Calculations on In3GaN4 (R-3m) with DFT (PBEsol) yield a cell volume V (hexagonal axes) of 282.7 Å³ and a number of formula units Z of 3.
Calculations on In4P3SbSn4 (P-43m, cubic) with PET-OMAD-S (machine-learned potential) yield a cell volume V of 330.2 Å³ and a number of atoms in the cell of 12.
Calculations on Pb3Sn2Se4Te (R3m) with DFT (r2SCAN) yield a cell volume V (hexagonal axes, 30 atoms) of 887.8 Å³.
With PET-MAD-S 1.6+D3(BJ) (machine-learned potential), we obtain for Sc2GaN3 (Immm) a cell volume V (12 atoms) of 127.5 Å³.
Calculations on N8SiY6Zn (Pm, monoclinic) with MACE-MPA-0+D3(BJ) (machine-learned potential) yield a cell volume V (Z = 1) of 251.7 Å³.
With DFT (r2SCAN), we obtain for BiC2HfTi2 (P63/mmc, hexagonal) a cell volume V of 176.6 Å³, a number of atoms in the cell of 12 and a volume per atom of 14.72 Å³.
Calculations on PbCu2SiSe2Te2 (C2) with DFT (PBEsol) yield a cell volume V (Z = 2) of 389.9 Å³.
Calculations on β-NOTa with rev-vdW-DF2 yield a cell volume V (Z = 4) of 128.8 Å³.
Calculations on CuC4NH3I (P-1) with HSE06+D3 yield a cell volume V (20 atoms) of 263.7 Å³.
Calculations on Sn2Si3CGe4 (R3m) with GFN1-xTB (tight binding) yield a cell volume V (hexagonal axes) of 666.0 Å³ and a number of formula units Z of 3.
Calculations on Pd3SnTe6 (R3m, rhombohedral) with MACE-MPA-0 (machine-learned potential) yield a cell volume V (hexagonal axes, 30 atoms) of 768.9 Å³ and a volume per atom of 25.63 Å³.
Calculations on hexagonal GeO2 with hybrid DFT (HSE06) yield a cell volume V of 126.4 Å³ and a number of formula units Z of 3.
Calculations on GeSi5C6 (P3m1) with DFT (PBE) yield a cell volume V of 129.3 Å³, a number of formula units Z of 1 and a volume per atom of 10.77 Å³.
With hybrid DFT (HSE06), we obtain for Nowotny–Juza LiPZn a cell volume V of 188.2 Å³, a number of formula units Z of 4 and a volume per atom of 15.68 Å³.
With MS-B86bl, we obtain for Pt4Sc5Si (P4/mmm, tetragonal) a cell volume V (Z = 1) of 179.4 Å³.
Calculations on Cd4SSe3 (Pmn21, orthorhombic) with DFT (r2SCAN) yield a cell volume V of 447.2 Å³ and a number of formula units Z of 2.